Computed values

film of Ir₂P(100) (Fm3̄m) on Gd₃BiO₃(100) (C2/m) by r2SCAN+rVV10 => shortest distance across 2.09 Å, interface dipole 2.18 eV
HgK₂F₆ (No. 164) by r2SCAN => distance to the next valence band of its spin 0.06 eV